Calculations on Lu3BC3 (Cmcm) with r²SCAN yield an E above hull of 0.0 meV/atom, a cohesive energy per atom of 6.64 eV/atom, a DOS(E_F) of 0.11 per eV per atom, an unrenormalised electronic heat capacity coefficient of 1.75 mJ/(mol K²) and a density of 9.81 g/cm3.
Calculations on Sr2Cu4GaGe3 (P-4m2) with r²SCAN yield an E above hull of 45 meV/atom, a cohesive energy per atom of 3.73 eV/atom, a DOS(E_F) of 0.40 per eV per atom, an unrenormalised electronic heat capacity coefficient of 9.4 mJ/(mol K²) and a density of 6.49 g/cm3.
Calculations on Bi2OF4 (C2/c) with r2SCAN+rVV10 yield a phonon contribution to the entropy (T = 50 K) of 23.1 J/(mol K), a phonon contribution to the entropy (T = 100 K) of 66.5 J/(mol K), a phonon contribution to the entropy (T = 200 K) of 144.9 J/(mol K), a phonon contribution to the entropy (T = 298 K) of 203.0 J/(mol K), a phonon contribution to the entropy (T = 600 K) of 317.1 J/(mol K) and a phonon contribution to the entropy (T = 1000 K) of 404.6 J/(mol K).
With r²SCAN, we obtain for CaMg2Cu3 (P63/mmc) an E above hull of 101 meV/atom, a cohesive energy per atom of 2.89 eV/atom, a DOS(E_F) of 0.38 per eV per atom, an unrenormalised electronic heat capacity coefficient of 5.40 mJ/(mol K²) and a density of 4.30 g/cm3.
With PBEsol+DMFT, we obtain for ZrCo4Cu (F-43m) an electronic heat capacity coefficient of 73.02 mJ/(mol K²).
Calculations on CaNiPdGa2 (I-4m2) with r²SCAN yield an E above hull of 64 meV/atom, a cohesive energy per atom of 3.88 eV/atom, a DOS(E_F) of 0.52 per eV per atom, an unrenormalised electronic heat capacity coefficient of 6.10 mJ/(mol K²) and a density of 6.50 g/cm3.
Calculations on Pt2VS6 (C2/m) (in the unit cell of Pt2TaS6) with PBEsol+DMFT yield an electronic heat capacity coefficient of 39.942 mJ/(mol K²).
With r2SCAN+rVV10, we obtain for La2ZrSe5 (Pnma) a C_V at 50 K of 74.4 J/(mol K), a C_V at 100 K of 144.8 J/(mol K), a C_V at 200 K of 183.2 J/(mol K), a C_V at 298 K of 192.0 J/(mol K), a C_V at 600 K of 197.6 J/(mol K) and a C_V at 1000 K of 199.2 J/(mol K).